Computed values

AlNi₅ in C2/m by DFT (PBE) -> net magnetic moment 0.81 μB/formula unit
CaLaCoGa in F4̄3m by DFT (PBEsol) (remark: not the ground state) -> net magnetic moment 0.82 μB/formula unit
Co₂CrGa Heusler alloy by DFT (PBEsol) -> net magnetic moment 3.01 μB/formula unit
Zr₅Pb₂C₃ in R3̄m by r2SCAN meta-GGA -> net magnetic moment 0.00 μB/formula unit
Th₃Si₅H in P6̄2m by r2SCAN meta-GGA -> net magnetic moment 0.00 μB/formula unit
Mo₃N₄S₇Cl₄ in P1 by r2SCAN+rVV10 -> net magnetic moment 0.00 μB/formula unit
CeVOTe₂ in C2/m by r2SCAN meta-GGA -> net magnetic moment 3.14 μB/formula unit
Sr₂CaAl₂N₄ in C2/c by r2SCAN meta-GGA -> net magnetic moment 0.00 μB/formula unit